Computed values

At the DFT-r2SCAN level, SrGe2 in P-3m1 shows a mean net atomic charge of Sr from Bader analysis of 1.36 e and a mean net atomic charge of Ge from Bader analysis of -0.68 e.
According to r2SCAN+rVV10, Cd2GeI6 in R-3m has a mean net atomic charge of Cd from Bader analysis of 0.90 e, a mean net atomic charge of Ge from Bader analysis of 0.75 e and a mean net atomic charge of I from Bader analysis of -0.42 e.
At the r2SCAN+U+rVV10 level, Rb3Na3CrBr8 in C2/m shows a mean net atomic charge of Rb from Bader analysis of 0.83 e, a mean net atomic charge of Na from Bader analysis of 0.88 e, a mean net atomic charge of Cr from Bader analysis of 1.29 e and a mean net atomic charge of Br from Bader analysis of -0.80 e.
According to DFT-r2SCAN, Pd3Au3InAl2 in P-62m has a mean net atomic charge of Pd from Bader analysis of -0.47 e, a mean net atomic charge of Au from Bader analysis of -0.94 e, a mean net atomic charge of In from Bader analysis of 0.76 e and a mean net atomic charge of Al from Bader analysis of 1.74 e.